crystal & theory & remark & unrelaxed work of adhesion [J/m²] & interlayer distance [Å] & WF of the contact [eV] & vacuum level shift on adding the 2D layer [eV] \\
\hline
single-layer Sb2Te3/W(111) interface & r²SCAN+rVV10 & the sheet didn't stay whole & 4.14 & 1.69 & 4.22 & 0.384 \\